| Compound | Space group | Case | Theory | Result |
|---|---|---|---|---|
| Hf3FeIr2 | Cmmm | - | r²SCAN with spin–orbit coupling | iron orbital moment m_orb for S ∥ c 0.040 Bohr magnetons; orbital moment μ_L of Fe for b-axis magnetisation 0.030 Bohr magnetons |
| Ti5Rh4Ga | P4/mmm | - | r²SCAN | μ_0M_s 0.091 T; spin polarization at E_F 10 % |
| Pa6BCl15 | Im-3m | - | r²SCAN+rVV10 | m_e* (DOS) 6.2 m₀; effective density of states for electrons at T = 300 K 3.9e+20 cm⁻³; E(next same-spin CB) − E(lowest CB) 0.00 eV; effective mass of a hole (m*_h) 27 m₀; density of states effective mass of holes 18 m₀; effective density of states in the valence band at 300 K 2e+21 cm⁻³ |
| LiCu3 | I4/mmm | (112) surface | r²SCAN | surface energy per unit area 1.22 J/m2 |